crystal, case, theory, mean density of states in a window of roughly ±0.2 eV centred on EF [states/eV per atom], Fermi velocity averaged over the Fermi surface [10⁵ m/s]
AlB2-type vanadium diboride, "+1.5% shear, axes [0001] and [1-100]", HLE17, 0.429, 4.308